According to hybrid DFT (HSE06), Li₂ZrBr₄Cl₂ (C2/m, no. 12) has a theoretical E_gap of 3.96 eV.
Experimentally, unstrained ZnS (sphalerite, F-43m) has a band gap of 3.6 eV. According to DFT (PBEsol), ZnS (F4̄3m, no. 216) (with the lattice vectors of ZnSe) has a theoretical E_gap of 1.47 eV.
According to hybrid DFT (HSE06), RbBrO₃ (R3m, no. 160) has a theoretical E_gap of 5.24 eV.
At the r2SCAN+rVV10 level, LaNiBi (F4̄3m, no. 216) shows a theoretical E_gap of 0.50 eV.
According to GW (G0W0@LDA), CdZnTe2 (P-4m2) has a theoretical E_gap of 1.54 eV.
According to hybrid DFT (HSE06), KSnS (P3̄m1, no. 164) has a theoretical E_gap of 0.00 eV.
According to hybrid DFT (HSE06), ordered Sn₀.₃₇₅Si₀.₆₂₅ (Cmm2, no. 35) (ε_[100] = -1%, uniaxial) has a theoretical E_gap of 0.27 eV.
Measurements on unstrained BP (F-43m) find a band gap of 2.0 eV (298 K). At the GW (G0W0@PBEsol) level, zinc-blende BP (F4̄3m, no. 216) (ε_[111] = +1%, uniaxial) shows a theoretical E_gap of 1.87 eV.
At the hybrid DFT (HSE06) level, IBr2Cl (Pmma) shows a theoretical E_gap of 2.05 eV.
According to rev-vdW-DF2, Bi₂Po₂Te (P3̄m1, no. 164) has a theoretical E_gap of 0.17 eV.
According to rSCAN, NiOs3Al4 (Im-3m) has a theoretical E_gap of 0.00 eV.
At the DFT (r2SCAN) level, Ce2Mo2C3 (C2/m) shows a theoretical E_gap of 0.00 eV.